First-principles data

DFT-LDA run on zinc-blende SiGe finished: volume of the conventional unit cell = 167.5 Å³, number of formula units Z = 4
PBE+U run on NaCuMnO₂ [Pnma, #62] finished: volume of the conventional unit cell (Z = 4) = 270.8 Å³
DFT (PBEsol) run on CsMgRhCl₆ [P312, #149] finished: volume of the conventional unit cell = 263.2 Å³, number of formula units Z = 1
rev-vdW-DF2 run on ZrSn2Te2Se4 [Cm] finished: volume of the conventional unit cell (Z = 2) = 514.4 Å³